According to r2SCAN+rVV10 shifted to the HSE06 gap, thallium samarium erbium selenide (Tl3Sm2ErSe6) (space group No. 12) has a refractive index along the b axis at 589 nm of 2.98, a RI at 589 nm (along a) of 2.98 and a n(589 nm, E ⊥ ab) of 3.07.
According to r2SCAN shifted to the HSE06 gap, NaP3O8 (space group No. 12) has an index of refraction at 18° to the a-axis for a wavelength of 589 nm of 1.61, a refractive index along the b axis at 589 nm of 1.62 and a refractive index n for 589 nm light polarised at 15° to the c axis of 1.65.
According to r2SCAN+U shifted to the HSE06 gap, Li2MnV(PO4)2 (space group No. 11) has a refractive index along the b axis at 589 nm of 1.70, a refractive index n for 589 nm light polarised at 19° to the c axis of 1.71 and an index of refraction at 19° to the a-axis for a wavelength of 589 nm of 1.72.
At the r2SCAN+rVV10 shifted to the HSE06 gap level, RbCuMgCl6 (space group C2) shows a refractive index along the b axis at 589 nm of 1.21, a refractive index n for 589 nm light polarised at 45° to the c axis of 1.31 and an index of refraction at 38° to the a-axis for a wavelength of 589 nm of 1.50.